Calculated properties

With HSE06 hybrid DFT, we obtain for hexagonal FeGe (P6/mmm) (remark: other calculations of this phase find no net moment) a total spin moment of 2.70 μB per formula unit.
With r2SCAN meta-GGA, we obtain for Sr2MnWO6 (P21/c) a total spin moment of 0.00 μB per formula unit.
With r2SCAN meta-GGA, we obtain for Y2NiIr (Fm-3m) a total spin moment of 0.00 μB per formula unit.
Calculations on DyCuOTe (P4/nmm, No. 129) with optPBE-vdW (remark: other calculations of this phase find no net moment) yield a total spin moment of 4.84 μB per formula unit.
With r2SCAN+rVV10, we obtain for MnS₂ (R-3m, No. 166) (remark: other calculations of this phase find no net moment) a total spin moment of 3.0 μB per formula unit.
With r2SCAN+rVV10, we obtain for K₂PbTe₂ (Cmc2₁, No. 36) a total spin moment of 0.00 μB per formula unit.
Calculations on Mn₃PtSb₂ (P-4m2, No. 115) with r2SCAN meta-GGA yield a total spin moment of 5.06 μB per formula unit.
With r2SCAN meta-GGA, we obtain for AgAsO3 (Pnn2) a total spin moment of 0.00 μB per formula unit.
With r2SCAN meta-GGA, we obtain for Nb₈Ga₃C₇ (R-3m, No. 166) a total spin moment of 0.00 μB per formula unit.
Calculations on Ba4PdO6 (R-3c) with r2SCAN meta-GGA yield a total spin moment of 0.00 μB per formula unit.
With DFT (PBEsol), we obtain for MgNbCo2 (Fm-3m) (remark: other calculations of this phase find no net moment) a total spin moment of 1.00 μB per formula unit.
With r2SCAN+rVV10, we obtain for AlO(OH) (R3m) a total spin moment of 0.00 μB per formula unit.